Simulation summary

We ran r²SCAN+U on Sr2CrMoO6 (C2/m) and found that its cell volume per atom is 12.1 Å³/atom.
We ran DFT (PBEsol) on rutile rhodium dioxide and found that its K0 is 269 GPa.